Computed values

Ba2Mg3Si4 (C2/m) was studied in r2SCAN meta-GGA, where its bulk elastic modulus equals 49 GPa. Within r2SCAN meta-GGA, AcON (C2/m) is found to have an E above hull of 0.0 meV per atom, an E_coh of 6.06 eV/atom, a density ρ of 8.16 g/cm3 and a formation energy per atom including spin-orbit coupling of -2.341 eV/atom. Ag2MnSnS4 (I-42m) was studied in r2SCAN + spin-orbit coupling, where its magnetic anisotropy energy density equals 0.037 MJ/m³ and its magnetic anisotropy energy (MAE) equals 0.044 meV per magnetic atom. Cd6RhO8 (Fm-3m) was studied in r2SCAN meta-GGA, where its calculated width of the forbidden gap in the insulating spin sub-band equals 0.26 eV. Within r2SCAN+rVV10, Co2Al2S5 (Pc) is found to have a formation energy from the elements of -0.91 eV/atom. Within r2SCAN with HSE06 band edges, interstitial Mg in MgS (R3m) (in the growth that favours it most) (remark: further charges may be stable) is found to have a ΔE_f(q = +2) with the Fermi energy at the VBM of -4.21 eV, a ΔE_f(q = +1) with the Fermi energy at the VBM of -0.52 eV and a ΔE_f(q = 0) with the Fermi energy at the VBM of 3.56 eV. Within r2SCAN meta-GGA, glassy iron-zirconium-boron (68 at.% Fe, 12 at.% Zr and 20 at.% B) (remark: a learned potential made the glass) is found to have a density ρ of 7.183 g/cm3 and a formation energy relative to the pure elements of -0.031 eV/atom. AgLa2Y (P4/mmm) was studied in r2SCAN meta-GGA, where its cell volume per atom equals 30.8 Å^3/atom. Co on Mg's site in MgBeTe2 (I-42d) was studied in the study of a defect in HSE06 (in r2SCAN+rVV10's lattice), where its defect acceptor ionization energy E_A − E_V calculated with HSE06 equals 1.96 eV and its HSE06 ionization energy of the deepest defect level, measured from the nearer band edge equals 0.89 eV. Y11Sn10 (I4/mmm) was studied in r2SCAN meta-GGA, where its Y-4d N(E_F) per eV per Y atom equals 0.86, its Sn-5s N(E_F) per eV per Sn atom equals 0.018 and its Sn-5p N(E_F) per eV per Sn atom equals 0.21. PtCoO2 (01-12) grown on monoclinic HfO2 (11-1) was studied in r2SCAN+rVV10 (remark: this method failed a lab check: work of separation), where its work of separation per unit area equals 1.72 J m-2. PuRh3 (Pm-3m) (+3.6% biaxial strain in the (111) plane, other dimensions held) was studied in PET-OMat-S (machine-learned potential), where its lowest optical phonon frequency at Γ (imaginary shown as negative) equals 86.89 cm^-1. cobalt disilicide (I4/mcm) was studied in r2SCAN meta-GGA, where its lowest optical phonon frequency at Γ (imaginary shown as negative) equals 180.2 cm^-1. Within r2SCAN meta-GGA, Sr4CuAuAs2 (P4/mmm) (P4/mmm order with 33% unlike pairs) is found to have a cell volume per atom of 27.6 Å^3/atom. Within GGA-PBEsol, Ca6Pd2SbAu3 (Immm) is found to have a D(E) averaged from about 0.4 eV below to about 0.4 eV above E_F of 0.425 states/eV per atom, a VRH shear modulus G of 23.69 GPa, a VRH Young's modulus of 62.25 GPa, a maximum zone-centre vibrational frequency of the computational cell of 217.3 cm^-1, a Ca2PdAu–Ca2SbAu mixing energy (Fm-3m endmembers as reference) of 20.41 meV per atom and an isotropic Poisson ratio (VRH) of 0.314. Within r2SCAN meta-GGA, Y3Si5 on AlAs(001) is found to have an interfacial energy γ of 0.03 J m-2. Within HSEsol, a neutral H interstitial in CaAu2Ge2 (I4/mmm) (25-atom cell) is found to have a D(E) averaged from about 0.4 eV below to about 0.4 eV above E_F of 0.256 states/eV per atom. VIr3 (Pm-3m) (+1.5% uniaxial strain along [001]) was studied in SevenNet-l3i5 (machine-learned potential), where its lowest optical phonon frequency at Γ (imaginary shown as negative) equals 82.06 cm^-1. Al2SiTe (I-42d) was studied in WC, where its cell volume per atom equals 26.2 Å^3/atom. Within r2SCAN meta-GGA, Sr2PtZn4Ga3 (P-4m2) is found to have a Ga 4p orbital occupancy per atom of 3.2 and an E_F-referenced center of mass of the occupied Ga 4p partial DOS of -2.36 eV. Mg2ZrPbO6 (R3) (+3% biaxial strain in the (0001) plane, other dimensions held) was studied in RS-DDH, where its calculated smallest valence-to-conduction band gap at the same k-point equals 4.109 eV. Within r2SCAN meta-GGA, Li3Cl2At (Imm2) (+2.4% biaxial strain in the (001) plane, other dimensions held) is found to have a strain energy of 4.115 meV per atom and an average of the two in-plane principal stresses (tension taken as positive) of 1.041 GPa. KLiScCl5 (C2/c) was studied in r2SCAN+rVV10, where its K 3p orbital occupancy per atom equals 6.0, its barycentre of the filled part of the K 3p band referenced to the valence band edge E_v equals -11.00 eV, its Sc 3d orbital occupancy per atom equals 1.5, its Cl 3p orbital occupancy per atom equals 5.6 and its barycentre of the filled part of the Cl 3p band referenced to the valence band edge E_v equals -1.20 eV. ZrPd7Sn2 (I4/mmm) was studied in r2SCAN meta-GGA, where its DOS at E_F with SOC equals 0.30 per eV per atom. lanthanum oxyhydride (P4/nmm) was studied in r2SCAN meta-GGA, where its m*_DOS (electrons) equals 0.68 m_e, its effective density of states in the conduction band at 300 K equals 1.4e+19 cm⁻³, its energy separation between the two lowest conduction bands equals 0.20 eV, its effective mass of a hole (m*_h) equals 1.1 m_e, its hole DOS mass m_dh equals 1.0 m_e and its effective density of states at the valence band edge at 300 K equals 2.7e+19 cm⁻³. B20 iron monosilicide was studied in PBEsol+DMFT, where its largest screened d-shell local moment in the paramagnetic phase equals 0.272 μ_B and its highest instantaneous on-site magnetic moment of the d electrons equals 1.621 μ_B. Within r2SCAN+U, Li4MnIrO6 (C2) is found to have an E above hull of 21 meV per atom, a density ρ of 5.89 g/cm3 and a formation energy per atom including spin-orbit coupling of -1.904 eV/atom. Within r2SCAN meta-GGA, Ba2Sr6RhPt (Fm-3m) is found to have a Ba 5p orbital occupancy per atom of 6.0, an E_F-referenced center of mass of the occupied Ba 5p partial DOS of -14.98 eV, a Rh 4d orbital occupancy per atom of 9.1, an E_F-referenced center of mass of the occupied Rh 4d partial DOS of -1.55 eV, a Pt 5d orbital occupancy per atom of 9.6 and an E_F-referenced center of mass of the occupied Pt 5d partial DOS of -2.75 eV. Within r2SCAN+rVV10, InGaSb2 (I-42d) is found to have a rigidity modulus of 27.9 GPa, a modulus of elasticity of 70.7 GPa, a Poisson's ratio of 0.27, a density ρ of 5.66 g/cm3, a bulk modulus under hydrostatic loading of 50.5 GPa and a universal anisotropy index (5G_V/G_R + K_V/K_R − 6) of 0.50. Within r2SCAN meta-GGA, Ti4Co3Ir (R-3m) is found to have a rigidity modulus of 90.5 GPa, a modulus of elasticity of 233 GPa, a Poisson's ratio of 0.29, a density ρ of 8.43 g/cm3, a bulk modulus under hydrostatic loading of 181 GPa and a universal anisotropy index (5G_V/G_R + K_V/K_R − 6) of 0.01. Within dielectric-dependent PBE0, a film of amorphous P2O5 on GaN (remark: a learned potential made the glass) is found to have a calculated electronic band gap of the insulating layer of 8.908 eV. Ni2PuO6 (Pnnm) was studied in HSE06 hybrid DFT, where its calculated VBM–CBM gap equals 0.00 eV.